DFT results

## HoIr2 (Fd-3m)
r2SCAN results
λ: 0.36
relative contribution of the three lowest phonon branches to λ: 19 %
superconducting transition temperature neglecting 4f magnetic moments: 0.00 K
anisotropic-gap critical temperature with the 4f electrons treated as non-magnetic: 0.12 K
phonon-enhanced Sommerfeld coefficient: 5.0 mJ/(K² mol of formula units)
Fermi-level density of states g(E_F) summed over spin: 0.52 per eV per atom